DFT results

Task: estimate the TM result for MgPb2SnTe2S2 (P2/m).
Answer: E<sub>f</sub> -0.5 eV atom⁻¹

Task: estimate the PBEsol result for ScHf<sub>4</sub>Ti (Amm2).
Answer: E<sub>f</sub> 0.0 eV atom⁻¹

Task: estimate the LDA result for CoNiW<sub>2</sub>P<sub>4</sub> (P-3m1) (remark: doubtful: it includes the strain energy of another functional's geometry).
Answer: E<sub>f</sub> -0.6 eV atom⁻¹

Task: estimate the r²SCAN+U result for K4Cu3F10 (I4/mmm).
Answer: E<sub>f</sub> -2.5 eV atom⁻¹

Q: What does r2SCAN give for Cu<sub>2</sub>AuAlS<sub>4</sub> (I-42m)?
A: The E<sub>f</sub> is -0.5 eV atom⁻¹.

Q: What does r²SCAN+U+rVV10 give for Cu<sub>3</sub>Cr<sub>2</sub>F<sub>17</sub> (P-1)?
A: The E<sub>f</sub> is -2.1 eV atom⁻¹.

Task: estimate the MACE-MPA-0 (machine-learned potential) result for ScPdAuZn (F-43m).
Answer: E<sub>f</sub> -0.7 eV atom⁻¹

Task: estimate the r2SCAN result for MgGa<sub>5</sub> (Cmmm).
Answer: E<sub>f</sub> 0.0 eV atom⁻¹

Q: What does HSE06 give for La<sub>2</sub>Pd<sub>6</sub>B (R-3m) (remark: doubtful: it includes the strain energy of another functional's geometry)?
A: The E<sub>f</sub> is -0.9 eV atom⁻¹.

Task: estimate the PBEsol result for EuPd<sub>5</sub> (F-43m).
Answer: E<sub>f</sub> -0.4 eV atom⁻¹

Q: What does r2SCAN give for ScMoAl<sub>2</sub> (Immm)?
A: The E<sub>f</sub> is -0.3 eV atom⁻¹.

Q: What does r2SCAN give for MnPtCuZn (F-43m)?
A: The E<sub>f</sub> is -0.4 eV atom⁻¹.